When ZnMo2O4 (space group Fd-3m) is calculated with r²SCAN+U, the mean on site force constant (Zn) is 151 N/m, the mean on site force constant (Mo) is 360 N/m and the mean on site force constant (O) is 211 N/m.
When monoclinic Mg3Ba2F10 (space group C2/m) is calculated with r2SCAN, the mean on site force constant (Ba) is 102 N/m, the mean on site force constant (Mg) is 209 N/m and the mean on site force constant (F) is 103 N/m.
We ran r2SCAN on La6Pd13Zn4 (space group Im-3m) and found that its mean on site force constant (La) is 86 N/m, its mean on site force constant (Pd) is 84 N/m and its mean on site force constant (Zn) is 78 N/m.
We ran r²SCAN+U on Li2MnO2 (space group P-3m1) and found that its mean on site force constant (Li) is 101 N/m, its mean on site force constant (Mn) is 128 N/m and its mean on site force constant (O) is 140 N/m.
When VO(S2O7)(SO4) (space group P-1) is calculated with r²SCAN+rVV10, the mean on site force constant (V) is 609 N/m, the mean on site force constant (S) is 993 N/m and the mean on site force constant (O) is 356 N/m.
We ran r2SCAN on SrCu2S2 (space group Pnma) and found that its mean on site force constant (Sr) is 77 N/m, its mean on site force constant (Cu) is 55 N/m and its mean on site force constant (S) is 113 N/m.
We ran r2SCAN on tetragonal ordered Sr0.5Ca0.5F2 (space group P4/mmm) and found that its mean on site force constant (Sr) is 154 N/m, its mean on site force constant (Ca) is 119 N/m and its mean on site force constant (F) is 82 N/m.
We ran r2SCAN on trigonal PtBaGeO6 (space group P312) and found that its mean on site force constant (Ba) is 72 N/m, its mean on site force constant (Pt) is 750 N/m, its mean on site force constant (Ge) is 321 N/m and its mean on site force constant (O) is 214 N/m.